DFT results

C₁₁H₁₉NO₄ in P1; r2SCAN+rVV10; E_form: -0.37 eV atom⁻¹
I4/mmm In(110) on F-43m LiZnN(110); r2SCAN+rVV10; shortest interatomic distance across the interface: 2.32 angstrom; interface dipole: 1.02 eV
Ga₇AlTe₂Se₆ in P3m1, ε_[11̄00] = +2%, uniaxial; GLLB-SC (remark: doubtful); conduction-band effective mass: 0.45 m₀
Al₃GaTeSeS₂ in Cm; HSE06+D3(BJ); 50th-percentile optical transition energy: 5.954 eV
Cr₂Al in P3̄m1; r2SCAN meta-GGA; reflection dip wavelength λ_dip: 420 nm; reflectance at the dip: 48 %
In₂MoO₆ in P4₂/mnm, native In interstitial (Inᵢ); DD-RSH-CAM; ε(3+/2+) − E_v: 2.42 eV; E_c − ε(3+/2+): 0.69 eV
Ag₅InF₈ in I4̄; r2SCAN shifted to the HSE06 gap; calculated absorption onset energy minus bandgap: 0.73 eV; optical absorption edge at 10 μm⁻¹ (direct transitions only): 4.76 eV; optical absorption coefficient for vertical transitions at a wavelength of 589 nm: 0.096 per μm; limiting efficiency of a 0.5-micrometre-thick solar cell based on the direct absorption spectrum: 9.9 %
Bi₂S₂Te in I4/mmm; DFT (PBEsol) (remark: without LO-TO splitting); highest optical phonon frequency at Γ: 288 cm^-1
C18H11IN2O in P-1; r2SCAN+rVV10; mean Bader basin volume V_Bader of C: 10.0 Å^3; mean Bader basin volume V_Bader of H: 6.4 Å^3; mean Bader basin volume V_Bader of O: 17.3 Å^3; mean Bader basin volume V_Bader of N: 13.2 Å^3; mean Bader basin volume V_Bader of I: 46.2 Å^3
Ni5RuPt4 in P4/mmm; r2SCAN meta-GGA; energy width ΔE of the hyperbolic window: 0.00 eV; average interband contribution to Im(ε) in the 800–2500 nm range: 72
YRh₂Ga in Fm3̄m; r2SCAN meta-GGA; electronic density of states at the Fermi level N(E_F): 0.16 per eV per atom
TiBi in P4/nmm; r2SCAN+rVV10; plasma energy: 4.31 eV; Fermi velocity v_F (rms): 5.07 ×10⁵ m/s; ρ_0 × λ: 13.9 ×10⁻¹⁶ Ω m²; lowest free-carrier plasma energy: 1.82 eV; maximum plasma energy ħω_p: 5.11 eV; resistivity scaling figure of merit ρλ for the best axis: 9.88 ×10⁻¹⁶ Ω m²
Mg3Pt4In4 in Immm; r2SCAN meta-GGA; plasma energy: 4.97 eV; Fermi velocity v_F (rms): 6.87 ×10⁵ m/s; ρ_0 × λ: 15.5 ×10⁻¹⁶ Ω m²; lowest free-carrier plasma energy: 4.33 eV; maximum plasma energy ħω_p: 5.52 eV; resistivity scaling figure of merit ρλ for the best axis: 13.1 ×10⁻¹⁶ Ω m²
Ca₃Ag₆Sn₄Si₂ in C2/m; PET-MAD-S 1.6 (machine-learned potential); polycrystalline shear wave velocity: 1.834 km s⁻¹; Debye temperature from elastic constants: 216.8 K
ordered CdTe₀.₇₅Se₀.₂₅ in R3m, T/K = 300; r2SCAN+rVV10; median mean free path (MFP) of heat-conducting phonons: 90 nm; v_median of heat-carrying phonons: 1.6 km s⁻¹; median relaxation time of heat-carrying phonons: 48 ps
HfMnGe in P6̄2m, (0001) face, outermost layer Hf₃Ge, subsurface Mn₃Ge₂ and, on the other side, outermost layer Mn₃Ge₂, subsurface Hf₃Ge; r2SCAN meta-GGA; mean surface energy γ: 2.12 J/m^2; directionally averaged mean tensile surface stress f: 1.7 N/m
CaAuP in P6₃/mmc, hole transport; r2SCAN+SOC (remark: The undoped crystal's own electrons and holes change the coefficient by 10 μV/K or more up to 10²⁰ per cm³ at 300 K, up to 10²⁰ at 600 K and up to 10²⁰ at 900 K, and the second set's often at heavier doping and lower temperature too. Those values, of which some even have their sign reversed, hang on the overlap, and on giving electrons and holes the same relaxation time. r2SCAN can close a real gap); peak relaxation-time-normalized power factor at 300 K: 3.1 ×10¹⁰ W/(m K² s); peak relaxation-time-normalized power factor at 600 K: 10 ×10¹⁰ W/(m K² s); peak relaxation-time-normalized power factor at 900 K: 21 ×10¹⁰ W/(m K² s)
KZrF5 in Immm; SG4 (remark: doubtful); conduction-band effective mass: 2.79 m₀
AgCuGa₂Te₂Se₂ in C2, (111̄) face; r2SCAN+rVV10; surface energy γ: 0.50 J/m^2
CaNiSi₂, film with its surfaces parallel to the (112̄0) planes, ~8 Å thick, indexed on the ordered crystal's axes, outermost Ca replaced by Ba; SG4; D(E) averaged from about 0.2 eV below to about 0.2 eV above E_F: 0.482 states/eV per atom
RbSr(CO3)F in P-6m2; r2SCAN meta-GGA; u_rms of O along c at 298 K: 0.177 angstrom; root mean square atomic displacement (O, ⊥ c, 298 K): 0.097 angstrom; u_rms of F along c at 298 K: 0.093 angstrom; root mean square atomic displacement (F, ⊥ c, 298 K): 0.189 angstrom
ordered In₁.₅Ga₀.₅O₃ in Ia3̄, Ga vacancy defect (VGa); r2SCAN with HSE06 band edges (remark: further charges may be stable); unpaired-electron count n_unp at a net charge of +2: 1; unpaired-electron count n_unp at a net charge of +1: 2; unpaired-electron count n_unp at a net charge of 0: 1; unpaired-electron count n_unp at a net charge of -2: 1; unpaired-electron count n_unp at a net charge of -3: 0.00
La₁₂InSi₆ in Im3̄; r2SCAN meta-GGA; average net Bader charge per La atom: 1.01 e; average net Bader charge per In atom: -2.19 e; average net Bader charge per Si atom: -1.52 e
MgNbTeO₆ in P3̄1c; r2SCAN meta-GGA; Nb 4d projected DOS at the Fermi level (states/eV per Nb atom): 0.20; Te 5s projected DOS at the Fermi level (states/eV per Te atom): 0.19; Te 5p projected DOS at the Fermi level (states/eV per Te atom): 0.002; O 2p projected DOS at the Fermi level (states/eV per O atom): 0.055